Q: What does GGA-PBEsol give for LuFeO₃ in R3̄c (remark: doubtful)?
A: The volume of the unit cell (hexagonal axes, Z = 6) is 302.6 Å³.

Task: estimate the DFT-LDA result for InBr3 in P21/c.
Answer: unit cell volume (Z = 4) 499.3 Å³

Q: What does GGA-PBEsol give for Cu₂CdSiS₂TeSe in P1?
A: The cell volume V is 171.1 Å³ and the number of atoms in the cell is 8.

Task: estimate the SevenNet-l3i5 (machine-learned potential) result for VFeNiGe in F4̄3m.
Answer: cell volume V (16 atoms) 190.6 Å³ and volume per atom 11.91 Å³

Task: estimate the GGA-PBEsol result for YLu₃Zr₂P₆ in Amm2.
Answer: volume of the unit cell (Z = 2) 469.0 Å³

Q: What does HSE06+D3 give for MgGeTe2 in R-3m?
A: The volume of the unit cell (hexagonal axes) is 301.7 Å³ and the number of formula units Z is 3.

Q: What does GGA-PBEsol give for SnSi₄C in Imm2?
A: The cell volume V is 219.5 Å³ and the number of atoms in the cell is 12.

Task: estimate the r²SCAN result for CaMgCu in I4mm.
Answer: cell volume V 133.5 Å³, number of formula units Z 2 and volume per atom 22.25 Å³

Task: estimate the r²SCAN result for CuIn₂AsTe₂ in F222.
Answer: unit-cell volume 713.1 Å³ and number of formula units Z 4

Task: estimate the GGA-PBE result for diamond-cubic Ge in Fd-3m.
Answer: volume of the unit cell 191.9 Å³ and number of atoms in the cell 8

Q: What does HSE give for Ca2AsH in P4/nmm?
A: The unit cell volume (8 atoms) is 160.4 Å³.

Task: estimate the vdW-DF3-opt1 result for YPd₄Ag in F4̄3m.
Answer: unit cell volume 413.8 Å³, number of atoms in the cell 24 and volume per atom 17.24 Å³

Task: estimate the MACE-MPA-0 (machine-learned potential) result for Ca₂MgSe₃ in Immm.
Answer: volume of the conventional unit cell 297.6 Å³ and number of formula units Z 2

Task: estimate the r²SCAN+rVV10 result for CsNb₂Cl₇ in Fdd2.
Answer: unit cell volume (Z = 8) 2086 Å³

Q: What does SevenNet-l3i5 (machine-learned potential) give for DyBi2O4F in P4/mmm?
A: The conventional cell volume is 128.1 Å³, the number of atoms in the cell is 8 and the volume per atom is 16.02 Å³.

Task: estimate the r²SCAN result for Fr₂Sn(NH₂)₆ in P3̄.
Answer: cell volume V (21 atoms) 253.7 Å³